Calculated properties

formula & space group & functional & result \\
\hline
hexagonal AuBe₂ & P6̄2m, #189 & DFT-r2SCAN & conventional cell volume 101.2 Å³; number of atoms in the cell 9 \\
rhombohedral Hf₃Fe₄In & R3̄m, #166 & DFT-HSE06 & conventional cell volume (hexagonal axes) 360.7 Å³; number of formula units Z 3 \\
rhombohedral ordered CdSe₀.₅Te₀.₅ & R3̄m, #166 & DFT-PBEsol & unit cell volume (hexagonal axes, 12 atoms) 296.5 Å³; volume per atom 24.70 Å³ \\
trigonal Zr₂Pd₄ZnAl & P3̄m1, #164 & PET-OMat-S (machine-learned potential) & cell volume 138.8 Å³; number of atoms in the cell 8; volume per atom 17.35 Å³ \\